Computed values

- Y4Ni2Zn3 (P2/m): DFT (r2SCAN) 4d-projected electron count per Y site in the occupied bands 2.4, centre of gravity of the occupied Y 4d states with respect to the Fermi energy -1.91 eV, 3d-projected electron count per Ni site in the occupied bands 8.9, centre of gravity of the occupied Ni 3d states with respect to the Fermi energy -2.03 eV, 3d-projected electron count per Zn site in the occupied bands 9.9, centre of gravity of the occupied Zn 3d states with respect to the Fermi energy -7.18 eV
- MgPdP (F-43m), (111) surface: DFT (r2SCAN) specific surface energy 0.73 J/m2
- TaRh2 (Cmmm), -1.6% biaxial strain in the (001) plane: PET-OMAD-S (machine-learned potential) lowest zone-centre optic mode frequency (negative when imaginary) 89.70 cm⁻¹
- STeW (R3m, No. 160): rev-vdW-DF2 unit-cell edge length a 3.352 angstrom, c-axis length 19.80 angstrom, crystallographic density Dx 8.883 g/cm^3, mean nearest-neighbour (NN) spacing 2.535 angstrom, shortest S–neighbor distance in the first coordination shell 2.439 angstrom, longest S–neighbour distance in the first coordination sphere 2.439 angstrom
- K2O9Si3Zr (P63/m, No. 176), Si_Zr defect: r²SCAN with HSE06 band edges full width at half maximum of the emission band at 300 K for electron capture at charge +1 0.95 eV
- zinc-blende CdS (F-43m), +2% uniaxial strain along [001]: DFT (r2SCAN) calculated Eg 1.51 eV; vs observed: unstrained CdS (sphalerite, F-43m): band gap = 2.42 eV (298 K)
- FeNiTe (P-3m1, No. 164), sheet, 2 monolayers: r²SCAN+rVV10 (remark: doubtful) orbital magnetic moment of the most magnetic element 0.054 μ_B
- ErLaO3 (Pnma, No. 62): Boltzmann equation in r²SCAN off-diagonal fraction κOD/κL at 300 K (BTE, r2SCAN) 22.45 %, κL,max/κL,min at 300 K (r2SCAN, BTE) 1.07, r2SCAN phonon thermal conductivity κph in the direction of poorest heat conduction at 300 K 2.14 W m⁻¹ K⁻¹, average phonon linewidth-to-frequency ratio at 300 K from the Boltzmann transport equation with r2SCAN 5.31 %, mean κ_lat at T = 300 K obtained by solving the phonon Boltzmann equation with r2SCAN force constants 2.20 W m⁻¹ K⁻¹
- Al2CuLiS2Se2 (P-4, No. 81), (2,2) superlattice: DFT (LDA) (remark: doubtful: it includes the strain energy of another functional's geometry) ΔHf -1.00 eV/atom
- Ta4W3 (Cm, No. 8): DFT (r2SCAN) volume per atom 17.0 Å3/atom
- As4CdIn2Sn (I-42m, No. 121): GW (G₀W₀@HSE06) calculated Eg 0.38 eV
- SiO2 (101) (P41212) on top of WS2 (0001): r²SCAN+rVV10 with HSE06 band edges VBM of the film relative to the substrate -4.12 eV, CBM of the film relative to the substrate 1.93 eV
- GdI2LaO2 (P4mm, No. 99): r²SCAN+rVV10 5d-projected electron count per La site in the occupied bands 1.4, lanthanum 5d band centre (filled states only, valence band top at zero) -2.74 eV, 4f-projected electron count per La site in the occupied bands 0.2, lanthanum 4f band centre (filled states only, valence band top at zero) -1.81 eV, 5d-projected electron count per Gd site in the occupied bands 1.3, gadolinium 5d band centre (filled states only, valence band top at zero) -2.69 eV
- HfTi2Si3 (C2): DFT (LDA) D(E) averaged from about 0.4 eV below to about 0.4 eV above EF 0.432 states/eV per atom
- Ti2RhPt9 (P4/mmm): DFT (r2SCAN) Bader volume averaged over Ti sites 8.7 Å3, Bader volume averaged over Rh sites 13.9 Å3, Bader volume averaged over Pt sites 16.6 Å3
- AlPtZr (P-62m, No. 189): DFT (r2SCAN) DOS at the Fermi level 0.65 per eV per atom
- BaGa5Ni2 (Immm, No. 71): DFT (r2SCAN) elastic stiffness constant C44 40.6 GPa, elastic stiffness constant C55 44.4 GPa, elastic stiffness constant C66 65.3 GPa
- F-43m InSb(100) on F-43m CdTe(100), fit 2: r²SCAN+rVV10 (remark: this method missed its lab check) CBM of the film relative to the substrate -0.65 eV
- alpha-quartz SiO2 (P3221), As on Si's site next to Ge on Si's site: DFT (r2SCAN) complex binding energy (As_Si^1+ + Ge_Si^0 -> (As_Si–Ge_Si)^1+, > 0 is attractive) 0.09 eV
- WO(P2O7) (C2/m), (201) surface, ending in O over 2 O, P (out of OP), half a plane of W, O (out of OP), 2 O and O, from the bulk band edges: r²SCAN+rVV10 valence band maximum below the vacuum level 7.88 eV
- ordered AuIn0.5Ga0.5O2 (Pmma, No. 51): r²SCANh (remark: doubtful) calculated smallest valence-to-conduction band gap at the same k-point 0.940 eV
- cubic perovskite BaNbO3 (Pm-3m): DFT (r2SCAN) bare plasma frequency ωpl 4.69 eV, vF,rms 6.82 ×10⁵ m/s, figure of merit ρ0λ 15.2 ×10⁻¹⁶ Ω m²
- F7PbTa (P21/m, No. 11), holes: HSE06 + SOC Seebeck coefficient S at T = 900 K and doping concentration 1e+18 cm⁻³ 778 μV K⁻¹, Seebeck coefficient S at T = 900 K and doping concentration 1e+19 cm⁻³ 580 μV K⁻¹, Seebeck coefficient S at T = 900 K and doping concentration 1e+20 cm⁻³ 381 μV K⁻¹, Seebeck coefficient S at T = 900 K and doping concentration 1e+21 cm⁻³ 184 μV K⁻¹
- La2Mg2Pd (I4/mmm, No. 139), (001)-plane biaxial strain: +1.5%: PET-MAD-S 1.6 (machine-learned potential) (remark: without LO-TO splitting) top zone-centre optical mode 213 cm⁻¹
- AlCu2LaSn (P4/nmm, No. 129): DFT (r2SCAN) La 5d projected DOS at the Fermi level (states/eV per La atom) 0.75, La 4f projected DOS at the Fermi level (states/eV per La atom) 0.078, Cu 3d projected DOS at the Fermi level (states/eV per Cu atom) 0.10, Al 3p projected DOS at the Fermi level (states/eV per Al atom) 0.37, Sn 5s projected DOS at the Fermi level (states/eV per Sn atom) 0.025, Sn 5p projected DOS at the Fermi level (states/eV per Sn atom) 0.35
- LaMo6S8 (R-3, No. 148): DFT (r2SCAN) rms vibrational amplitude of lanthanum along a single axis at T = 0 K 0.042 angstrom, rms vibrational amplitude of molybdenum along a single axis at T = 0 K 0.032 angstrom, rms vibrational amplitude of sulfur along a single axis at T = 0 K 0.048 angstrom
- CaFeAs2O7 (P21/c): r²SCAN+U EFG Vzz (Ca) 3.37 ×10²¹ V/m², electric field gradient asymmetry η at the calcium nucleus 0.51, abs(CQ) for Ca 3.33 MHz, highest nuclear quadrupole resonance frequency of calcium 0.694 MHz, EFG Vzz (Fe) 15.6 ×10²¹ V/m², electric field gradient asymmetry η at the iron nucleus 0.53
- Au4InZn2 (Cmcm, No. 63): DFT (r2SCAN) colour parameter L* 91, CIELAB a* 0.00, b* value 0.00, CIELAB chroma 0.00
- C6H4Cl2CuN2S (P21/m, No. 11): r²SCAN+rVV10 1s-projected electron count per H site in the occupied bands 0.7, hydrogen 1s band centre (filled states only, valence band top at zero) -5.72 eV, 3p-projected electron count per S site in the occupied bands 3.1, sulfur 3p band centre (filled states only, valence band top at zero) -4.70 eV, 3p-projected electron count per Cl site in the occupied bands 5.6, chlorine 3p band centre (filled states only, valence band top at zero) -1.85 eV
- ScZrTiIn (P4/nmm): DFT (r2SCAN) largest magnetic moment from the spin density integrated over an atomic sphere 0.78 μ_B
- IrRhZr4 (I422, No. 97), (110) face, terminated by 2 Zr, with Zr beneath: DFT (r2SCAN) workfunction 3.42 eV
- RhSbS3 (Pnma), S on Sb's site, in the growth that favours it most: r²SCAN with HSE06 band edges charge-state +1 formation energy (EF at the VB maximum) 1.44 eV, charge-state 0 formation energy (EF at the VB maximum) 1.92 eV, charge-state -1 formation energy (EF at the VB maximum) 1.95 eV